DFT results

Al₂W in Cmcm by r²SCAN → elastic constant (C11) 282 GPa, elastic constant (C12) 103 GPa, elastic constant (C13) 171 GPa, elastic constant (C22) 297 GPa, elastic constant (C23) 75.8 GPa, elastic constant (C33) 267 GPa